DFT results

Cs₃TlPu₂Cl₉ (space group C2/m) / r²SCAN+U / m(Pu): 5.07 Bohr magnetons